First-principles data

[r²SCAN+rVV10, harmonic, at constant volume] Cs2CeBr6 in Fm-3m, element: Cs: lattice specific heat at 298 K in the harmonic approximation (r2SCAN) = 220.5 J/(mol K)
[r²SCAN+rVV10, harmonic, at constant volume] GaAlCl6 in No. 149: lattice specific heat at 298 K in the harmonic approximation (r2SCAN) = 180.8 J/(mol K)